tetragonal GeSc2Te2S2 in I-4m2 by MACE-MPA-0 (machine-learned potential) → volume of the unit cell 351.7 Å³, number of formula units Z 2
hexagonal iridium monoboride in P-6m2 by r²SCAN → volume of the unit cell 21.52 Å³, number of atoms in the cell 2
rhombohedral HfRu2Al in R-3m by r²SCAN → volume of the unit cell (hexagonal axes, 12 atoms) 181.3 Å³
tetragonal PtAg2Cu4 in I4/mmm by HSE → volume of the unit cell 218.4 Å³, number of formula units Z 2
YScRhCu in F-43m by r²SCAN → volume of the unit cell 297.6 Å³, number of atoms in the cell 16
Co16GeSi15 in Fm-3m by r²SCAN → volume of the unit cell 1362 Å³, number of formula units Z 4
Cd5S4Te in R-3m by PET-MAD-S 1.6 (machine-learned potential) → volume of the unit cell (hexagonal axes) 647.8 Å³, number of formula units Z 3
Ti4Tl3InSn4 in Cm by GGA-PBEsol → volume of the unit cell (24 atoms) 501.5 Å³